Computed values

the study of a defect in DD-RSH-CAM (with r2SCAN+rVV10's lattice and size correction) run on NdSI (space group R-3m), interstitial H (remark: 4f levels left out) finished: donor ionisation energy EC − ED calculated with DD-RSH-CAM = 1.74 eV, DD-RSH-CAM acceptor transition level of the defect relative to the valence band maximum = 2.16 eV, distance of the deepest charge transition level from the closer band edge, calculated with DD-RSH-CAM = 1.74 eV, ΔE_form(H_i, q = +1, EF = E_VBM) from DD-RSH-CAM with a H2(g) reservoir = -0.29 eV
the study of a defect in DD-RSH-CAM (with r2SCAN+rVV10's lattice and size correction) run on NaGeB3 (space group R-3m), H at an interstitial site (H_i) finished: donor ionisation energy EC − ED calculated with DD-RSH-CAM = 1.57 eV, DD-RSH-CAM acceptor transition level of the defect relative to the valence band maximum = 2.00 eV, distance of the deepest charge transition level from the closer band edge, calculated with DD-RSH-CAM = 1.57 eV, ΔE_form(H_i, q = +1, EF = E_VBM) from DD-RSH-CAM with a H2(g) reservoir = 0.65 eV